{"compound": "Pb3SnSeTe2S", "space_group": "Pmm2", "system": "Pmm2 order with 62% unlike pairs", "method": "r2SCAN50", "remark": "doubtful: it includes the strain energy of another functional's geometry", "total energy with respect to the Pmm2 configuration with 46% unlike-atom pairs [meV per atom]": 0.817}